Simulation summary

When rhombohedral HfS₂ (hafnium disulphide) (space group R-3m) (uniaxial strain ∥ [0001]: +1%, transverse dimensions constant) is calculated with r²SCAN+D3(BJ), the ΔE vs. the undeformed cell is 0.137 meV per atom and the stress along the uniaxial loading direction (positive for tension) is 0.327 GPa.
We ran AM05 on tetragonal Ga₄As₂BiP (space group I-4) ((110) biaxial strain, ε = +0.8%) and found that its ΔE vs. the undeformed cell is 1.246 meV per atom and its mean biaxial stress (tension positive) is 1.009 GPa.